First-principles data

* Ba2SrSb2 (P21/c): hybrid DFT (HSE06) calculated bandgap 1.79 eV
* Co3CuNi (Cm): hybrid DFT (HSE06) (remark: doubtful: the cell isn't fully relaxed) calculated bandgap 0.00 eV